DFT results

| crystal | symmetry | theory | result |
|---|---|---|---|
| NaGeB₃ | No. 8 | r2SCAN meta-GGA | volume of the conventional unit cell (60 atoms) 745.2 Å³; volume per atom 12.42 Å³ |
| Rb₂TeCl₄I₂ | No. 87 | GGA-PBEsol | volume of the conventional unit cell 621.4 Å³; number of formula units Z 2 |